{"formula": "trigonal LiSr2NCl2", "sg": "P-3m1", "xc": "r2SCAN", "total magnetic moment [μB/formula unit]": 0.00}
{"formula": "Li2MnBr4", "sg": "Cmmm", "xc": "HISS", "remark": "other calculations of this phase find no net moment", "magnetic moment [μB per formula unit]": 5.00}
{"formula": "MgRuGa", "sg": "I4mm", "xc": "r2SCAN", "magnetic moment per formula unit [μB]": 0.00}
{"formula": "tetragonal K2NiO2", "sg": "I4/mmm", "xc": "r²SCAN+rVV10", "remark": "other calculations of this phase find no net moment", "net moment [μB/formula unit]": 2.0}
{"formula": "L12 FePt3", "sg": "Pm-3m", "xc": "SCAN", "remark": "not the ground state", "total spin moment per formula unit [μB]": 4.62}
{"formula": "rhombohedral GeSe", "sg": "R3m", "xc": "optB86b-vdW", "net moment per formula unit [μB]": 0.00}
{"formula": "rhombohedral Rb2AgSbI6", "sg": "R-3", "xc": "r²SCAN+rVV10", "total spin moment [μB per formula unit]": 0.00}
{"formula": "Mn2Fe4HgGe", "sg": "R-3m", "xc": "r2SCAN", "remark": "not the ground state", "net magnetic moment [μB per formula unit]": 15.86}
{"formula": "cubic Sr2Ru2O7", "sg": "Fd-3m", "xc": "r2SCAN", "magnetic moment [μB per formula unit]": 0.00}
{"formula": "cubic In3GaO6", "sg": "Ia-3", "xc": "r2SCAN", "total magnetic moment [μB/formula unit]": 0.00}
{"formula": "Li2TaN2", "sg": "P-3m1", "xc": "r2SCAN", "net moment per formula unit [μB]": 0.00}
{"formula": "orthorhombic CaCr2O(PO4)2", "sg": "Pnma", "xc": "r²SCAN+U", "remark": "the magnetic order is undecided", "total spin moment per formula unit [μB]": 6.00}
{"formula": "Hg2PaCl5", "sg": "I4/mmm", "xc": "r²SCAN+rVV10", "total magnetic moment [μB/formula unit]": 0.60}
{"formula": "SrTa2O6", "sg": "P-31m", "xc": "HSE06", "magnetic moment per formula unit [μB]": 0.00}
{"formula": "rhombohedral Li2OsFeN6", "sg": "R-3", "xc": "LDA", "magnetic moment [μB/formula unit]": 0.09}
{"formula": "monoclinic LiNiF4", "sg": "C2/m", "xc": "r2SCAN", "net moment per formula unit [μB]": 0.00}